## ScZn3InO6 [R3m], Al substituting for Zn (site 3 of 3), 1 in 9
LDA results
remark: doubtful: it includes the strain energy of another functional's geometry
substitution energy E_sub: -2.64 eV

## Ti3AlN(110) on top of RbErS2(10-14)
r²SCAN+rVV10 results
remark: this method failed a lab check: work of separation
work per unit area to separate the interface into two free surfaces: 1.81 J/m2

## trigonal Zr3S4Se2 [P3m1]
r²SCAN+D3(BJ) results
formation energy per atom: -1.78 eV per atom

## Fischer's salt (K3Co(NO2)6)
r²SCAN+U results
(Vxx − Vyy)/Vzz at the O site: 0.60
O quadrupolar coupling constant CQ (absolute value): 12.9 MHz
position of the highest-frequency peak in the oxygen NQR spectrum: 3.65 MHz

## ZnCl2 [I-42d]
r²SCAN+rVV10 results
E_above_hull: 0.0 meV per atom
cohesive energy per atom: 2.86 eV per atom
density ρ: 3.14 g/cc
measured: density = 2.91 g/cm³ (α); ZnCl2 (phase not stated): cohesive energy = 2.67 eV per atom

## orthorhombic TlCaCrF6 [Imma]
r²SCAN+U results
NN Cr–F separation: 1.89 Å
NN Ca–F separation: 2.20 Å
NN Tl–F separation: 2.89 Å

## rhombohedral RbLaTl2Br6 [R3]
r²SCAN+SOC results
remark: doubtful: it includes the strain energy of another functional's geometry
formation energy per atom: -1.77 eV per atom

## hexagonal Nb4InC2As [P-6m2]
r2SCAN results
plasma frequency ωp: 4.14 eV
r.m.s. Fermi speed: 4.91 ×10⁵ m/s
figure of merit ρ0λ: 15.0 ×10⁻¹⁶ Ω m²
minimum plasma frequency: 2.56 eV
ħω_p (max): 4.73 eV
electrical resistivity times electron mean free path (ρ·λ) for transport along the best axis: 11.6 ×10⁻¹⁶ Ω m²

## ZnSn(BO3)2 [R-3]
r²SCAN + SOC results
spin-orbit-induced spin splitting in the valence band: 0.00 meV
valence-band spin-splitting coefficient α: 0.00 eV Å
spin splitting ΔCB: 0.00 meV
k-linear conduction-band spin-splitting coefficient: 0.00 eV Å

## orthorhombic CaFeO3 [Imma]
r²SCAN+U results
NN Fe–O separation: 1.92 Å
NN Ca–O separation: 2.33 Å

## triclinic CoGa7Si8O28 [P1]
r2SCAN results
maximum on-site magnetic moment: 2.84 Bohr magnetons
magnetization: 0.00 T
energy of the lowest non-ferromagnetic order relative to the ferromagnetic state: -2 meV per magnetic atom

## tetragonal Pd12AgBi3 [P4/mmm]
r2SCAN results
plasma frequency ωp: 2.23 eV
r.m.s. Fermi speed: 3.43 ×10⁵ m/s
figure of merit ρ0λ: 37.3 ×10⁻¹⁶ Ω m²
minimum plasma frequency: 1.96 eV
ħω_p (max): 2.35 eV
electrical resistivity times electron mean free path (ρ·λ) for transport along the best axis: 34.0 ×10⁻¹⁶ Ω m²

## trigonal Ba2YSn2F11 [P32]
r2SCAN results
Vzz(Y): -4.32 ×10²¹ V/m²
(Vxx − Vyy)/Vzz at the Y site: 0.99

## cubic Y2MgSe4 [Fd-3m], fluorine dopant on a selenium site (FSe), in the growth that favours it most
r²SCAN+rVV10 with HSE06 band edges results
defect formation energy E^f for a mid-gap Fermi level: 0.33 eV

## orthorhombic Ta6W5Ir [Immm]
r2SCAN results
ρλ product along the least favorable axis: 12.4 ×10⁻¹⁶ Ω m²

## orthorhombic ordered Cd0.75Zn0.25O [Cmmm]
r2SCAN results
compression modulus: 141 GPa